DFT results

Ag2HgGeTeS3 [Cm] was studied in r2SCAN+rVV10, where its dE_g/dP equals 43.2 meV/GPa, its calculated band gap volume deformation potential equals -2.09 eV, its calculated dE_g^dir/d ln V equals -1.81 eV and its bulk modulus under hydrostatic loading equals 48.4 GPa.

HoAuSn [F-43m] was studied in r2SCAN (remark: 4f levels left out), where its dE_g/dP equals 8.3 meV/GPa, its calculated band gap volume deformation potential equals -0.77 eV, its calculated dE_g^dir/d ln V equals -8.26 eV and its bulk modulus under hydrostatic loading equals 92.7 GPa.

Ag4Te4Ti [I-42m, no. 121] was studied in r2SCAN+rVV10, where its dE_g/dP equals -4.4 meV/GPa, its calculated band gap volume deformation potential equals 0.20 eV, its calculated dE_g^dir/d ln V equals -0.66 eV and its bulk modulus under hydrostatic loading equals 45.3 GPa.

CaMnO8P2Sr [P-1, no. 2] was studied in r2SCAN+U, where its dE_g/dP equals 19.6 meV/GPa, its calculated band gap volume deformation potential equals -1.52 eV, its calculated dE_g^dir/d ln V equals -1.52 eV, its d ln M/d ln V equals 0.04 and its bulk modulus under hydrostatic loading equals 77.4 GPa.

Within r2SCAN, YAg(SO4)2 [P21/m] is found to have a dE_g/dP of 15.2 meV/GPa, a calculated band gap volume deformation potential of -0.60 eV and a bulk modulus under hydrostatic loading of 39.4 GPa.

As2CoHfY [P63mc, no. 186] was studied in r2SCAN, where its dE_g/dP equals -6.7 meV/GPa, its calculated band gap volume deformation potential equals 0.81 eV, its calculated dE_g^dir/d ln V equals 0.83 eV and its bulk modulus under hydrostatic loading equals 120 GPa.

PdS3Sn [C2/m, no. 12] was studied in r2SCAN+rVV10, where its dE_g/dP equals -94.5 meV/GPa, its calculated band gap volume deformation potential equals 2.26 eV, its calculated dE_g^dir/d ln V equals 1.60 eV and its bulk modulus under hydrostatic loading equals 23.9 GPa.

C3H8CaNO7P [P21] was studied in r2SCAN+rVV10, where its dE_g/dP equals 57.3 meV/GPa, its calculated band gap volume deformation potential equals -2.09 eV, its calculated dE_g^dir/d ln V equals -2.22 eV and its bulk modulus under hydrostatic loading equals 36.4 GPa.